Simulation summary

HISS gives Ti₃In (P4/mmm) a unit cell volume (4 atoms) of 71.40 Å³.

PBEsol predicts that ScCu2AlO4 (P-3m1) has a unit cell volume (Z = 1) of 89.85 Å³.

r2SCAN predicts that wurtzite HgTe has a unit cell volume of 142.5 Å³ and a number of formula units Z of 2.

PET-OMAD-S (machine-learned potential) gives PbMgSe2 (Pmc21) a unit cell volume of 240.3 Å³ and a number of formula units Z of 2.